{"formula": "Pm-3m BaZrO3(100) on P-6m2 WN(10-10)", "xc": "r2SCAN+rVV10", "remark": "this method missed its lab check", "electronic contribution to the film's out-of-plane dielectric constant": 4.51}
{"formula": "monoclinic C6H8N4O6S2", "sg": "C2/c", "xc": "r2SCAN+rVV10", "average Bader volume of C [Å^3]": 9.8, "average Bader volume of H [Å^3]": 3.6, "average Bader volume of O [Å^3]": 16.9, "average Bader volume of N [Å^3]": 12.0, "average Bader volume of S [Å^3]": 5.4}